Computed values

Compound & Symmetry & Case & Functional & Highest power factor over relaxation time (300 K) [×10¹⁰ W/(m K² s)] & Highest power factor over relaxation time (600 K) [×10¹⁰ W/(m K² s)] & Highest power factor over relaxation time (900 K) [×10¹⁰ W/(m K² s)] \\
\hline
BaYZn3GaO7 & P6_3mc & holes & r²SCAN+SOC & 22 & 38 & 43 \\